First-principles data

- TlCa4Ti2Ta3O16 (P21/c): DFT-HSE06 calculated direct band gap 3.73 eV